First-principles data

According to SCAN, Fe [Fm-3m] (remark: doubtful) has a unit cell volume (4 atoms) of 39.25 Å³. At the DFT (PBE) level, Al2GaN3 [P-3m1] shows a unit cell volume of 53.38 Å³ and a number of atoms in the cell of 6. At the MACE-MPA-0 (machine-learned potential) level, SbAsTa2O8 [Pnn2] shows a unit cell volume of 337.4 Å³ and a number of atoms in the cell of 24. At the MACE-MPA-0 (machine-learned potential) level, Bi2TiFeO6 [Amm2] shows a unit cell volume (20 atoms) of 319.8 Å³. According to r2SCAN meta-GGA, InAs has a unit cell volume of 228.0 Å³, a number of formula units Z of 4 and a volume per atom of 28.50 Å³. At the r2SCAN meta-GGA level, CsTlF4 [Pbcm] shows a unit cell volume (Z = 4) of 475.0 Å³. At the DFT (PBEsol) level, MnCo4Al5 [P4/mmm] shows a unit cell volume (10 atoms) of 114.9 Å³ and a volume per atom of 11.49 Å³. At the r2SCAN meta-GGA level, Ca2PtGe [P2_1/m] shows a unit cell volume of 198.3 Å³ and a number of atoms in the cell of 8. At the r2SCAN meta-GGA level, KAsF6 [R-3] shows a unit cell volume (hexagonal axes, Z = 3) of 331.2 Å³. According to SevenNet-0 (machine-learned potential), AuZn2 [Fm-3m] has a unit cell volume (12 atoms) of 228.7 Å³. According to r2SCAN meta-GGA, MgCu2Ga3 [P4/mmm] has a unit cell volume of 96.90 Å³, a number of formula units Z of 1 and a volume per atom of 16.15 Å³. At the PET-OMAD-S (machine-learned potential) level, ordered Mg0.5Cd0.5S [P3m1] shows a unit cell volume (4 atoms) of 94.55 Å³ and a volume per atom of 23.64 Å³.